First-principles data

PrSc$_{3}$(BO$_{3}$)$_{4}$ (praseodymium scandium borate) (space group C2/c, No. 15), (10$\bar{2}$)-oriented surface, terminated by half a plane of B$_{4}$O$_{12}$, with PrSc$_{3}$ beneath; r2SCAN (remark: 4f levels left out); filled surface-state level above E$_{v}$ 1.01 eV; empty surface state depth below E$_{C}$ 0.15 eV; isotropic surface stress f (tensile positive) 0.0 N/m
PdH$_{2}$S$_{4}$O$_{14}$(101) (space group P2$_{1}$/c, No. 14), terminated by O (out of SO$_{3}$), with H, SO (out of SO$_{3}$), half a plane of O, half a plane of O, O, half a plane of O, 2 O (out of SO$_{3}$), S, H, Pd, S, SO$_{2}$ (out of SO$_{3}$) and 2 O beneath; r²SCAN+rVV10; filled surface-state level above E$_{v}$ 0.12 eV; empty surface state depth below E$_{C}$ 0.28 eV; isotropic surface stress f (tensile positive) 0.1 N/m
Sr$_{2}$P$_{4}$O$_{12}$·6H$_{2}$O(100) (space group P$\bar{1}$, No. 2), terminated by OH$_{2}$ (out of PO$_{3}$H$_{2}$), with Sr, O, 2 O, PO$_{2}$ (out of PO$_{3}$H$_{2}$) and H beneath; r2SCAN; filled surface-state level above E$_{v}$ 0.14 eV; isotropic surface stress f (tensile positive) 0.0 N/m
thortveitite-type manganous pyrophosphate(010), Mn-terminated, with 2 O beneath; r²SCAN+U; filled surface-state level above E$_{v}$ 0.14 eV; empty surface state depth below E$_{C}$ 0.71 eV; isotropic surface stress f (tensile positive) 0.9 N/m
FeIn$_{3}$Ti$_{2}$O$_{10}$(101) (space group P2$_{1}$, No. 4), O-terminated, with O and TiO$_{2}$ beneath; r²SCAN+U; filled surface-state level above E$_{v}$ 0.15 eV; isotropic surface stress f (tensile positive) 1.5 N/m
β-Gd$_{2}$B$_{4}$O$_{9}$(100), terminated by half a plane of B, with O beneath; r2SCAN; filled surface-state level above E$_{v}$ 0.30 eV; empty surface state depth below E$_{C}$ 0.35 eV; isotropic surface stress f (tensile positive) 0.6 N/m
Na6MnO4 (space group P63mc), (11-20) surface, ending in Na (out of NaO) over O (out of NaO) and Na; r²SCAN+U; filled surface-state level above E$_{v}$ 0.24 eV; empty surface state depth below E$_{C}$ 0.47 eV; isotropic surface stress f (tensile positive) 0.1 N/m
brannerite-type CuV2O6 (space group C2/m), (010) surface, ending in CuV2O6 over CuV2O6; r2SCAN; filled surface-state level above E$_{v}$ 0.35 eV; empty surface state depth below E$_{C}$ 0.15 eV; isotropic surface stress f (tensile positive) 1.3 N/m
Cs$_{2}$NaCo(CN)$_{6}$ (cesium sodium hexacyanocobaltate(III)) (space group P2$_{1}$/c, No. 14), (10$\bar{1}$)-oriented surface, N-terminated, with N, C and C beneath; r2SCAN; filled surface-state level above E$_{v}$ 0.31 eV; isotropic surface stress f (tensile positive) 0.0 N/m
CaAg2(CO3)2 (space group R-3), (01-18) surface, ending in O over AgO; r2SCAN; filled surface-state level above E$_{v}$ 0.35 eV; isotropic surface stress f (tensile positive) 0.4 N/m
Ba5Ir2O10 (space group C2221), (110) surface, ending in half a plane of Ba4O2 over O; r2SCAN; filled surface-state level above E$_{v}$ 0.20 eV; isotropic surface stress f (tensile positive) 0.4 N/m
Ba$_{3}$Nb$_{2}$O$_{2}$(PO$_{4}$)$_{4}$(010) (space group P$\bar{1}$, No. 2), terminated by half a plane of BaO$_{2}$, with O beneath; r2SCAN; filled surface-state level above E$_{v}$ 0.20 eV; isotropic surface stress f (tensile positive) -0.1 N/m